Simulation summary

Calculations on monoclinic C2H6Zn (P2_1/c) with LDA yield a cell volume of 149.3 Å³ and a number of atoms in the cell of 18.
Calculations on ZrPd8 (I4/mmm) with PBEsol yield a cell volume (18 atoms) of 270.6 Å³.
Calculations on orthorhombic CS2 (Cmce) with HSE06+D3 yield a cell volume (12 atoms) of 354.1 Å³.
With PBEsol, we obtain for rhombohedral Zn2AlBiO6 (R3) a cell volume (hexagonal axes) of 322.3 Å³ and a number of atoms in the cell of 30.
With r2SCAN, we obtain for tetragonal BaMg2GeSi (I4mm) a cell volume (10 atoms) of 242.6 Å³.
With r²SCAN+D3(BJ), we obtain for monoclinic ScGaCl6 (C2) a cell volume of 389.8 Å³, a number of atoms in the cell of 16 and a volume per atom of 24.36 Å³.
Calculations on hexagonal Mo2Ga2C (P6_3/mmc) with r2SCAN yield a cell volume of 144.7 Å³, a number of formula units Z of 2 and a volume per atom of 14.47 Å³.
With r2SCAN, we obtain for W3NbC2Si2 (P3m1) a cell volume of 104.8 Å³, a number of atoms in the cell of 8 and a volume per atom of 13.10 Å³.
With PBEsol, we obtain for cubic HfCu3 (Pm-3m) a cell volume of 56.89 Å³ and a number of formula units Z of 1.
Calculations on Si2CGe (Pmm2) with GFN1-xTB (tight binding) yield a cell volume (4 atoms) of 67.78 Å³.
With r2SCAN, we obtain for tetragonal Ca2TeF2 (I4/mmm) a cell volume (Z = 2) of 195.9 Å³.
Calculations on RbAlSe2 (R-3m) with PET-OMat-S (machine-learned potential) yield a cell volume (hexagonal axes, 12 atoms) of 310.4 Å³ and a volume per atom of 25.87 Å³.
Calculations on LuNiBe2Si (I4mm) with r2SCAN yield a cell volume of 133.5 Å³ and a number of atoms in the cell of 10.
Calculations on tetragonal MgLi2SiSe4 (I-42m) with PET-OMAD-S (machine-learned potential) yield a cell volume of 368.8 Å³ and a number of atoms in the cell of 16.
With r2SCAN, we obtain for monoclinic Ba2SiTeSe3 (P2_1/m) a cell volume of 454.3 Å³ and a number of formula units Z of 2.
With r²SCAN+rVV10, we obtain for CdSnO2 (P4/nmm) a cell volume of 126.0 Å³ and a number of atoms in the cell of 8.
Calculations on triclinic Al4S2Te3Se (P1) with r2SCAN yield a cell volume of 283.7 Å³ and a number of formula units Z of 1.
With r²SCAN+rVV10, we obtain for tetragonal Ti8Mo2NiPt (I4/mmm) a cell volume (24 atoms) of 373.1 Å³.
With HSE06, we obtain for monoclinic Al2InGa3As2Sb4 (C2) a cell volume of 537.2 Å³ and a number of atoms in the cell of 24.
Calculations on hexagonal LaAcIn (P6_3/mmc) with r2SCAN yield a cell volume (Z = 2) of 210.7 Å³.
Calculations on monoclinic YGa3Al2N6 (P2) with r2SCAN yield a cell volume (12 atoms) of 144.7 Å³.
With MS-B86bl, we obtain for tetragonal WRu5Si4 (P4/mmm) a cell volume of 128.0 Å³ and a number of formula units Z of 1.
With PBEsol, we obtain for cuprite Cu2O a cell volume (6 atoms) of 75.80 Å³.
Calculations on ZrSnBr8 (P2) with r²SCAN+D3(BJ) yield a cell volume (10 atoms) of 325.2 Å³ and a volume per atom of 32.52 Å³.